Calculated properties

InCrO₄Cl (#12)
functional: r2SCAN
unit cell volume: 486.4 Å³
number of formula units Z: 4
volume per atom: 17.37 Å³